[HSE06] V5W3Pd4 (space group I4mm): cell volume = 345.1 Å³, number of atoms in the cell = 24
[r2SCAN] RbNa2 (space group #191): cell volume (Z = 1) = 164.4 Å³, volume per atom = 54.80 Å³